SevenNet-l3i5 (machine-learned potential) predicts that KBrF6 (R-3) has a cell volume V (hexagonal axes, 24 atoms) of 377.0 Å³ and a volume per atom of 15.71 Å³.
PET-OMat-S (machine-learned potential) predicts that chalcopyrite CdGeAs2 (I-42d) has a volume of the unit cell (16 atoms) of 422.6 Å³.